Computed values

Cr<sub>2</sub>CoB<sub>2</sub> in P4/mbm; DFT (r2SCAN); absorption cross section per unit volume of a small sphere in water from 400 to 700 nm 12 μm²/μm³; absorption cross section per unit volume of a small sphere in water from 700 to 1350 nm 4.0 μm²/μm³
Rh<sub>2</sub>Si in Fm-3m; DFT (r2SCAN); absorption cross section per unit volume of a small sphere in water from 400 to 700 nm 27 μm²/μm³; absorption cross section per unit volume of a small sphere in water from 700 to 1350 nm 4.0 μm²/μm³
SrMnBi<sub>2</sub> in I4/mmm; r²SCAN+rVV10; absorption cross section per unit volume of a small sphere in water from 400 to 700 nm 15 μm²/μm³; absorption cross section per unit volume of a small sphere in water from 700 to 1350 nm 10 μm²/μm³
SrYIn<sub>2</sub> in P4/mmm; DFT (r2SCAN); absorption cross section per unit volume of a small sphere in water from 400 to 700 nm 17 μm²/μm³; absorption cross section per unit volume of a small sphere in water from 700 to 1350 nm 5.9 μm²/μm³